Calculated properties

| Crystal | Theory | Remark | Density [g cm⁻³] | Young's modulus [GPa] | Mean number of nearest neighbours | Mean bond length ⟨d⟩ [Å] | Formation energy [eV per atom] |
|---|---|---|---|---|---|---|---|
| amorphous Ge22Te62Se16 | r²SCAN+rVV10 | a learned potential made the glass | 5.231 | 19.166 | 2.533 | 2.633 | 0.017 |